Calculated properties

compound	symmetry	system	theory	remark	surface energy γ [J/m²]
Fe5Co4	I4/mmm	(100) surface	DFT (r2SCAN)	-	2.9
Rb4KF5	I4/m	(001) surface, 11.1 Å film	rev-vdW-DF2	doubtful: it includes the strain energy of another functional's geometry	0.3
Cd3 Mg1 Te4	Amm2	(124)-oriented surface	DFT (r2SCAN)	-	0.3
ilmenite-type magnesium metagermanate	R-3	(10-11)-oriented surface, O-terminated, with Ge beneath	DFT (r2SCAN)	-	1.6
Li1 Sn1	Fd-3m	(331)-oriented surface	r2SCAN+rVV10	-	0.2
Li3TaO4 (lithium orthotantalate)	C2/m	(010)-oriented surface, film thickness 6.1 Å	r2SCAN+D3(BJ)-ATM	-	1.4
Ca1 Se2 Sn1	R-3m	(10-17)-oriented surface	r2SCAN+rVV10	-	0.4
Bi2 Ni2 Pr1	P4/nmm	(100)-oriented surface, NSP calculation	r2SCAN+rVV10	-	0.9
huntite-type yttrium gallium borate	R32	(01-12)-oriented surface	DFT (r2SCAN)	-	1.5
CuReO4 (copper(I) perrhenate)	P21/c	(001)-oriented surface	r2SCAN+U+rVV10	-	0.3
YC	C2/m	(010) surface, 5.2 Å film	HSE12s	doubtful: it includes the strain energy of another functional's geometry	1.4
Fe8 Zn1	I4/mmm	(100)-oriented surface	DFT (r2SCAN)	-	2.2
Gd1 O19 Ta7	P-6c2	(10-12)-oriented surface	DFT (r2SCAN)	-	1.3
Ca5 H1 P3	P63/mcm	(10-10)-oriented surface, P-terminated, with Ca beneath	DFT (r2SCAN)	-	1.0
Fe3 Ni1	Cmmm	(100)-oriented surface	DFT (r2SCAN)	-	2.4
Ac1 Ga1 Ni1	P4/nmm	(103)-oriented surface, NSP calculation	DFT (r2SCAN)	-	0.8
S2 Sc1 Tl1	R-3m	(0001)-oriented surface	r2SCAN+rVV10	-	0.3
FeCr2S4 (iron chromium sulfide)	C2/m	(001)-oriented surface, film thickness 10.2 Å	hybrid DFT (HSE06)	doubtful: it includes the strain energy of another functional's geometry	-1.1
Co1 P1 V1	Pnma	(100)-oriented surface, V-terminated, with Co beneath	DFT (r2SCAN)	-	2.7
N1 Tc2	P63/mmc	(0001)-oriented surface	DFT (PBEsol)	-	1.8
B2 Ir5 Sc2 Ti1	P4/mbm	(211)-oriented surface	DFT (r2SCAN)	-	2.4
V2Sn	I4/mmm	(100) surface, 4.8 Å film	DFT (PBEsol)	-	2.2
Bi1 In2 Se1	P-3m1	(11-22)-oriented surface	r2SCAN+rVV10	-	0.4
Mo6 N7	Fm-3m	(110)-oriented surface	DFT (r2SCAN)	-	2.1